{"compound": "HfLa2N2Se2", "space_group": "I4/mmm, tetragonal", "method": "r2SCAN meta-GGA", "effective mass of electrons in the (001) plane [mₑ]": 0.24, "c-axis electron effective mass [mₑ]": 29}
{"compound": "PuCuRbBr6", "space_group": "C2/c, monoclinic", "method": "r²SCAN+U+rVV10", "net spin moment [μ_B/atom]": 0.4}
{"compound": "CsRbAgCl3", "space_group": "P21/m", "method": "r²SCAN+rVV10", "effective mass of electrons along the crystallographic b axis [mₑ]": 0.50, "c-axis electron effective mass [mₑ]": 0.73, "conduction-band effective mass along the bc-plane normal [mₑ]": 1.6}
{"compound": "ordered ScAs0.5Sb0.5", "space_group": "P4/mmm, tetragonal", "method": "GGA-PBEsol", "density of states N(E) averaged over approximately EF ± 0.4 eV [states/eV per atom]": 0.173}
{"compound": "Al5C3N", "space_group": "P6_3mc, hexagonal", "system": "Vac_C defect, site 2b at 1/3 2/3 0.98", "method": "r²SCAN with HSE06 band edges", "remark": "further charges may be stable", "zero-phonon transition energy for hole capture by the q = +1 defect [eV]": 1.33, "Franck-Condon shift dFC for capture of a hole by a center of charge +1 [eV]": 0.51, "mean phonon energy ħω for hole capture at q = +1 [meV]": 67, "lower bound on the Huang–Rhys factor S for hole capture in charge state +1": 7.6, "classical NMP hole-capture barrier (initial charge state +1) [eV]": 0.33, "Eem (radiative h⁺ capture, initial charge +1) [eV]": 0.82}
{"compound": "Ta(100)/monolayer SnS", "method": "r²SCAN+rVV10", "remark": "the sheet didn't stay whole", "unrelaxed W_sep [J/m^2]": 4.950, "equilibrium interlayer distance deq [angstrom]": 1.877, "WF of the contact [eV]": 3.953, "vacuum level shift on adding the 2D layer [eV]": 0.533}
{"compound": "CuCrTe4", "space_group": "P2/m, monoclinic", "system": "-3% biaxial strain in the (100) plane", "method": "GGA-PBEsol", "density of states N(E) averaged over approximately EF ± 0.2 eV [states/eV per atom]": 0.482, "spin polarisation near the Fermi level [%]": -13.56, "maximum local spin moment [μB]": 2.539, "E_strain [meV atom⁻¹]": 11.07, "average in-plane normal stress (+ tensile, − compressive) [GPa]": -2.254}
{"compound": "Cr2AgNa2O8", "space_group": "P-1, triclinic", "method": "HSE06 hybrid DFT", "largest atom-resolved magnetic moment [μB]": 0.48, "μ0M [T]": 0.00, "E(lowest non-FM order) − E(FM) [meV per magnetic atom]": -17}
{"compound": "zinc-blende ZnS", "system": "nearest-neighbor Vac_S–Ag_Zn pair", "method": "HSE06 hybrid DFT", "(+1/-1) transition level above the valence band [eV]": 1.55, "(+1/-1) transition level below the conduction band [eV]": 1.82}
{"compound": "LaCuO3", "space_group": "Pbcm", "system": "at 600 K", "method": "r2SCAN meta-GGA", "Λ_median of heat-carrying phonons [nm]": 36, "median heat-carrier speed [km s⁻¹]": 2.7, "median relaxation time of heat-carrying phonons [ps]": 9.1}
{"compound": "Ca2OSe", "space_group": "Pmmm", "method": "r2SCAN meta-GGA", "mean atomic volume [A^3/atom]": 20}
{"compound": "VSnZnF6", "space_group": "P-31c, trigonal", "method": "HSE06 hybrid DFT", "theoretical direct gap Eg^dir [eV]": 2.78, "theoretical fundamental gap including spin–orbit effects [eV]": 2.67}
{"compound": "BaTaF7", "space_group": "Pa-3", "system": "F vacancy, site 24d at 0.1 0.13 0.77", "method": "HSE06 hybrid DFT", "(+1/0) donor level above the valence band [eV]": 6.64, "(+1/0) donor level below the conduction band [eV]": 1.42}
{"compound": "Zn5Ir6Hf", "space_group": "Cmmm, orthorhombic", "method": "r2SCAN meta-GGA", "mean atomic volume [A^3/atom]": 14}
{"compound": "Ta3LaO9", "space_group": "C2/m, monoclinic", "system": "La_Ta defect, site 4i at 0.25 0 0.73", "method": "DD-RSH-CAM", "(-1/-2) double acceptor level above the valence band [eV]": 1.78, "(-1/-2) double acceptor level below the conduction band [eV]": 3.15}
{"compound": "Li4MnV3P4O16", "space_group": "Pm, monoclinic", "method": "r²SCAN+U", "ΔE_hull [meV atom⁻¹]": 10, "theoretical density [g/cm³]": 3.47}
{"compound": "K2Mn3(SO4)3(OH)2·2H2O", "space_group": "Cmc2_1, orthorhombic", "method": "r²SCAN+U", "electron effective mass [mₑ]": 0.54}
{"compound": "Ni14CoV", "space_group": "Amm2, orthorhombic", "method": "r2SCAN meta-GGA", "average QTAIM atomic volume of V [Å³]": 9.0, "average QTAIM atomic volume of Co [Å³]": 10.8, "average QTAIM atomic volume of Ni [Å³]": 10.8}
{"compound": "Sr3O2F", "space_group": "Cmcm, orthorhombic", "method": "r2SCAN meta-GGA", "oxygen electric field gradient (Vzz) [×10²¹ V/m²]": 0.84, "η of the EFG at O": 0.77, "magnitude of e²qQ/h at the O site [MHz]": 0.520, "position of the highest-frequency peak in the oxygen NQR spectrum [MHz]": 0.143, "fluorine electric field gradient (Vzz) [×10²¹ V/m²]": 1.12, "η of the EFG at F": 0.69}
{"compound": "V12AuAg11F72", "space_group": "P2/m, monoclinic", "method": "r2SCAN meta-GGA", "theoretical density [g/cm³]": 4.07, "E_hull (compound itself excluded from the hull) [meV atom⁻¹]": 16, "cohesive energy per atom [eV atom⁻¹]": 4.13}
{"compound": "Zr3Hf2N6", "space_group": "P-3m1, trigonal", "method": "a learned potential, on a structure that the potential relaxed and DFT didn't", "MLIP-relaxed volume (no DFT relaxation) [A^3/atom]": 12.00, "MLIP formation energy (MLIP-relaxed structure, no DFT relaxation) [eV atom⁻¹]": -1.730, "machine-learned force field energy above the hull of competing phases (MLFF-optimised geometry, not optimised by DFT) [meV atom⁻¹]": 87}
{"compound": "SnSi4C3Ge2", "space_group": "P3m1", "system": "N substituting for C (next to 1 Si), 1 in 9", "method": "PET-OMat-S (machine-learned potential)", "substitution energy [eV]": -0.5}
{"compound": "Pr3WO9B (10-10)", "space_group": "P6_3, hexagonal", "system": "outermost layer 2 O, subsurface O", "method": "r2SCAN meta-GGA", "specific surface energy [J/m^2]": 1.2}
{"compound": "Ta2CaK2O7", "space_group": "I4/mmm, tetragonal", "method": "GGA-PBEsol", "hole effective mass mh* harmonically averaged over directions [mₑ]": 1.903, "Voigt–Reuss–Hill shear modulus [GPa]": 60.41, "Young's modulus (Voigt–Reuss–Hill average) [GPa]": 152.5, "elastic stiffness constant C11 [GPa]": 308.6, "elastic stiffness constant C12 [GPa]": 50.85}
{"compound": "AgTcBr5", "space_group": "C2/c", "method": "r²SCAN+rVV10", "Tc–Br nearest-neighbor distance [angstrom]": 2.48, "Ag–Br nearest-neighbor distance [angstrom]": 2.76}
{"compound": "PtV20Si4C7 (111)", "space_group": "Cmm2, orthorhombic", "method": "r2SCAN meta-GGA", "specific surface energy [J/m^2]": 2.7}
{"compound": "Hf2ZrPt2", "space_group": "P4/mbm", "method": "r2SCAN meta-GGA", "interband imaginary permittivity ε″ at 0.5 eV": 78, "interband imaginary permittivity ε″ at 0.75 eV": 56, "interband imaginary permittivity ε″ at 1 eV": 47, "interband imaginary permittivity ε″ at 1.25 eV": 44, "interband imaginary permittivity ε″ at 1.5 eV": 35, "interband imaginary permittivity ε″ at 2 eV": 22}
{"compound": "amorphous Se-As-Si (22 at.% As and 16 at.% Si, balance Se)", "method": "r²SCAN+rVV10", "remark": "a learned potential made the glass", "harmonic phonon specific heat at 500 K [J g⁻¹ K⁻¹]": 0.345, "harmonic phonon specific heat at 600 K [J g⁻¹ K⁻¹]": 0.349}
{"compound": "Zr2CoRh", "space_group": "P21/m", "method": "r2SCAN meta-GGA", "bulk modulus B0 [GPa]": 145}
{"compound": "W3PaCs2O12", "space_group": "R-3m, rhombohedral", "method": "r2SCAN meta-GGA", "cesium electric field gradient (Vzz) [×10²¹ V/m²]": -0.56, "η of the EFG at Cs": 0.00, "magnitude of e²qQ/h at the Cs site [MHz]": 0.046, "position of the highest-frequency peak in the cesium NQR spectrum [MHz]": 0.010, "tungsten electric field gradient (Vzz) [×10²¹ V/m²]": -11.3, "η of the EFG at W": 0.86}
{"compound": "InZn3CuS5", "space_group": "P1, triclinic", "method": "HSE06 hybrid DFT", "p-type Fermi surface complexity factor calculated with the HSE06 hybrid functional": 1.2, "smallest principal hole effective mass (HSE06) [mₑ]": 0.74, "largest eigenvalue of the HSE06 hole effective mass tensor [mₑ]": 2.65, "minimum same-k energy spacing between the topmost valence band and the next near the valence band maximum in HSE06 [eV]": 0.04, "assured HSE06 complexity factor for holes": 1.2, "assured m*_DOS,h (HSE06) [mₑ]": 1.43}
{"compound": "Au4Mg2Sr", "space_group": "I4/mmm, tetragonal", "method": "r2SCAN meta-GGA", "average QTAIM atomic volume of Sr [Å³]": 17.3, "average QTAIM atomic volume of Mg [Å³]": 6.3, "average QTAIM atomic volume of Au [Å³]": 28.4}